formula & symmetry & method & remark & K/G & longitudinal sound velocity [km s⁻¹] & transverse sound velocity [km s⁻¹] & mean sound speed [km s⁻¹] & Debye temperature [K] & minimum lattice thermal conductivity [W/m-K] \\
\hline
ScRuZn4 & F-43m & r2SCAN meta-GGA & metallic, and in good metals electrons carry most of the heat & 1.70 & 5.57 & 3.20 & 3.55 & 435 & 1.1 \\
alpha-Mn-type Re$_{24}$Ti$_5$ & - & r2SCAN meta-GGA & metallic, and in good metals electrons carry most of the heat & 3.32 & 5.11 & 2.37 & 2.67 & 321 & 0.89 \\